- Be2SnSiSb2As2 (space group P1): PET-MAD-S 1.6 (machine-learned potential) ΔHf -0.10 eV per atom
- Ca2(O2)F2 (space group C2/m): r2SCAN meta-GGA vibrational Helmholtz energy A_vib at 50 K 55 meV per atom, vibrational Helmholtz energy A_vib at 100 K 54 meV per atom, vibrational Helmholtz energy A_vib at 200 K 45 meV per atom, vibrational Helmholtz energy A_vib at 298 K 28 meV per atom, vibrational Helmholtz energy A_vib at 600 K -65 meV per atom, vibrational Helmholtz energy A_vib at 1000 K -245 meV per atom
- RbLiIrCl6 (space group P312): HSE06 hybrid DFT largest sphere-integrated Ir moment magnitude 0.59 Bohr magnetons
- BaMgCdBr6 (space group P-31c): r2SCAN+rVV10 electric field gradient Vzz at Ba -1.94 ×10²¹ V/m², asymmetry parameter of the electric field gradient at Ba 0.00, absolute value of the nuclear quadrupole coupling constant of barium 11.1 MHz, highest Ba NQR frequency 5.53 MHz, electric field gradient Vzz at Mg -0.056 ×10²¹ V/m², asymmetry parameter of the electric field gradient at Mg 0.00
- C1 O1 Sc2 (space group #59): r2SCAN meta-GGA minimum Sc–C interatomic distance 2.20 Å, minimum Sc–O interatomic distance 2.28 Å
- Si(001) contacted by Ni3Si, with interfacial H: r2SCAN with HSE06 band edges (remark: this method failed its lab check) φBn 0.57 eV, φBp 0.55 eV
- HfCo4Ag (space group F-43m): r2SCAN meta-GGA mean atoms-in-molecules (AIM) charge on Hf 1.63 e, mean atoms-in-molecules (AIM) charge on Co -0.31 e, mean atoms-in-molecules (AIM) charge on Ag -0.39 e
- Co1 Ni1 Ti4 (space group #123): r2SCAN meta-GGA magnetic moment per atom 0.12 μ_B/atom
- SiAs4Te7 (space group P-3m1): r2SCAN+rVV10 shear modulus 26.7 GPa, E-modulus 64.8 GPa, Poisson ratio (ν) 0.22, D_calc 6.17 g/cm3, bulk modulus −V(∂P/∂V) 34.0 GPa, universal anisotropy index A^U 1.8
- wurtzite cadmium(II) sulfide (space group #186), +2% axial strain in the [11-20] direction: HSE06 hybrid DFT calculated minimum direct energy gap 1.948 eV [observed: unstrained CdS (P63mc): band gap = 2.4 eV (bulk)]
- Ba1 Ge1 Zn1 (space group #194): r2SCAN meta-GGA Tc assuming an effective Coulomb repulsion μ* of 0.10 0.00 K, Tc assuming an effective Coulomb repulsion μ* of 0.16 0.00 K
- Cl5 Cs2 Hg1 K1 (space group #36): r2SCAN+rVV10 cell volume per atom 32.9 Å³/atom
- Bi2 Ca5 O2 (space group #123): HSE06 hybrid DFT energy at which optical absorption first reaches 10 per micrometre 2.267 eV, power reflection coefficient at 589 nm 27.19 %, refractive index n (λ = 589 nm) 3.140, 589 nm extinction coefficient 0.333, refractive index n (λ = 193 nm) 0.979, 193 nm extinction coefficient 1.829
- Ga1 Mn2 Ni3 (space group #194), (10-10) facet: r2SCAN meta-GGA surface energy γ 2.02 J/m2
- K2 Li2 O4 Th1 (space group #12), -0.75% isotropic strain within the (001) plane: GGA-PBEsol lowest zone-center optical phonon frequency (negative if imaginary) 83.80 cm^-1, average electronic part of the relative permittivity 3.238, zero-frequency electronic refractive index (directional average) 1.799
- bilayer PbAs2Te4: r2SCAN+rVV10 (remark: this method failed a lab check: work of separation) interlayer separation energy 0.34 J/m2